r2SCAN+rVV10 predicts that Li3SbAs2O9 (P-3) has an electrons' distance to the next band at their edge of 0.74 eV, a holes' least distance to the next band, among the states near their edge of 0.00 eV, a hole mass in the lightest direction of 6.28 mₑ, a hole mass in the heaviest direction of 10.78 mₑ, a distance from the holes' edge to the other spin's of 0.00 eV and a holes' distance to the next band at their edge of 0.09 eV.